{"compound": "CoGeSi", "space_group": "P2_1/m, no. 11", "method": "DFT-PBEsol", "mean distance from the Ge site to its 10 nearest neighbours [Å]": 2.645}